First-principles data

tetragonal CuGaAl₂ (P4/mmm)
functional: r2SCAN meta-GGA
unscreened free-carrier plasma energy ħω_p: 10.03 eV
minimum unscreened plasma energy over polarizations: 8.95 eV
lowest-energy plasmon: 15.36 eV
negative of the ratio of the real to the imaginary part of the permittivity at 633 nm: 1.2
solar absorptance of an opaque sample: 15 %
visible light transmission (VLT) through a 10 nm film: 9 %

2H-NbSe₂
functional: PBEsol+DMFT
remark: doubtful: a label or description may not fit the structure that was computed
ratio of the quasiparticle effective mass to the band mass: 1.205

Fd-3m LaMg2(111) on P63/mmc MoSe2(0001)
functional: r2SCAN+rVV10
closest atomic contact across the interface: 2.79 Å
interfacial dipole energy: -1.32 eV

tetragonal EuCuSF (P4/nmm)
functional: HSE12s
remark: without LO-TO splitting
highest optical phonon frequency at Γ: 322 cm-1

orthorhombic Bi₂MnRhO₈ (Cmmm)
functional: r2SCAN meta-GGA
second-order elastic constant C44: 68.2 GPa
second-order elastic constant C55: 87.3 GPa

rhombohedral Al₂CO (R3̄m)
functional: r2SCAN meta-GGA
fixed-lattice dE_CBM/dT at 300 K: -0.26 meV/K
CBM ZPR (fixed lattice): -187 meV
fixed-lattice ΔE_CBM(300 K): -224 meV

cubic V₇Au (Pm3̄)
functional: r2SCAN meta-GGA
number of electrons in occupied 3d states per V atom: 4.0
centroid of the occupied V 3d PDOS (E_F = 0): -1.45 eV
number of electrons in occupied 5d states per Au atom: 9.3
centroid of the occupied Au 5d PDOS (E_F = 0): -6.18 eV

monoclinic RbAgHfTe₃ (P2₁/m)
functional: r2SCAN+rVV10
nearest-neighbour Ag–Te distance: 2.78 Å
nearest-neighbour Hf–Te distance: 2.82 Å
nearest-neighbour Rb–Te distance: 3.60 Å

Zn6Ga12Sn (R-3m)
functional: r2SCAN meta-GGA
lightness (L*): 93
a* coordinate in CIELAB color space: 0.00
CIELAB yellow-blue coordinate b*: 0.00
CIE 1976 a,b chroma: 0.00

monoclinic OsO₃F₂ (P2₁/c)
functional: r2SCAN+rVV10
average on-site IFC (Os): 1253 N/m
average on-site IFC (O): 360 N/m
average on-site IFC (F): 154 N/m

Li5Sc2TaSb16O32 (C222)
functional: r2SCAN+rVV10
magnetic moment: 0.00 μB/atom

c-Si, nearest-neighbor S(Si)–Zn(Si) pair
functional: r2SCAN meta-GGA
(+/0) defect level above the top of the valence band: -0.08 eV

monoclinic Ag₂HgGeSe₃S (Cm)
functional: r2SCAN+rVV10
number of electrons in occupied 4p states per Ge atom: 2.2
number of electrons in occupied 4p states per Se atom: 4.7
normalized first moment of the occupied Se 4p projected density of states about the VBM: -2.97 eV
number of electrons in occupied 3p states per S atom: 4.8
normalized first moment of the occupied S 3p projected density of states about the VBM: -3.30 eV

monoclinic La₂Ti₂SiO₉ (C2/m), Al(Ti), 4g (0, 0.24, 0), in the defect's most favourable growth limit
functional: r2SCAN with HSE06 band edges
defect formation energy ΔH_D,q (q = +1, E_F = E_V): 1.03 eV
defect formation energy ΔH_D,q (q = -1, E_F = E_V): 2.14 eV

SrSnSeS (Pmm2)
functional: r2SCAN+rVV10 and r2SCAN
average ion-clamped dielectric constant: 11.76

a-S-Se-Ge (35 at.% Se and 5 at.% Ge, balance S)
functional: r2SCAN with HSE06's shift
remark: a learned potential made the glass
refractive index at 1550 nm: 2.228